* LuIn3 in Pm-3m, No. 221: PET-OMAD-S (machine-learned potential) volume of the unit cell 92.94 Å³, number of formula units Z 1, volume per atom 23.23 Å³
* Sc4TiN4 in I4/m, No. 87: GGA-PBEsol unit-cell volume 216.5 Å³, number of formula units Z 2
* CaCrOF4 in Fdd2, No. 43: PBE+U volume of the conventional unit cell 1660 Å³, number of formula units Z 16
* LaYO3 in P3m1, No. 156: GGA-PBE unit cell volume 76.11 Å³, number of formula units Z 1
* FrHgSbTe3 in P2_1/m, No. 11: r2SCAN+rVV10 conventional cell volume 463.8 Å³, number of atoms in the cell 12, volume per atom 38.65 Å³
* half-Heusler YPdSb in F-43m, No. 216: TM volume of the conventional unit cell (12 atoms) 277.9 Å³, volume per atom 23.16 Å³
* RbSrCO3F in P-6m2, No. 187: GGA-PBEsol volume of the conventional unit cell 114.5 Å³, number of atoms in the cell 7
* rock-salt LiCl in Fm-3m, No. 225: DFT-LDA unit cell volume 122.4 Å³, number of atoms in the cell 8
* In2AlGaO6 in Cm, No. 8: GGA-PBEsol cell volume (20 atoms) 227.1 Å³, volume per atom 11.36 Å³
* Li5PTe in P4/mmm, No. 123: HSE06 hybrid DFT unit cell volume (7 atoms) 118.2 Å³
* Ta2Nb3 in I4/mmm, No. 139: r2SCAN+SOC cell volume 180.3 Å³, number of atoms in the cell 10
* Ti2VMoSi4 in Pmm2: vdW-DF-cx unit cell volume 114.2 Å³, number of atoms in the cell 8, volume per atom 14.28 Å³